We ran r2SCAN on Ti3Nb2 (space group I4/mmm) and found that its cell length a is 3.448 angstrom and its cell parameter along the c axis is 14.64 angstrom.
When NaGe3P3 (space group Pmc21) is calculated with Boltzmann equation in the hybrid HSE06, the fractional contribution of the wave-like channel to κ$_{ph}$ at T = 300 K (BTE, HSE06 force constants) is 2.58 %, the ratio of largest to smallest principal lattice thermal conductivity at 300 K from the phonon Boltzmann equation at the HSE06 level is 12.69, the LTC in the most thermally resistive direction at 300 K from the phonon Boltzmann equation at the HSE06 level is 0.69 W m⁻¹ K⁻¹, the average phonon broadening relative to mode frequency at 300 K from the BTE with the HSE06 hybrid functional is 1.26 % and the average lattice thermal conductivity at 300 K (HSE06) is 3.78 W m⁻¹ K⁻¹.
We ran r²SCAN+U+rVV10 on VBrF (space group C2/m) and found that its formation energy is -2.02 eV/atom.
We ran HSE06 on ZrGeTeSe$_{3}$ (space group Cmc2$_{1}$) and found that its calculated electronic band gap is 0.96 eV.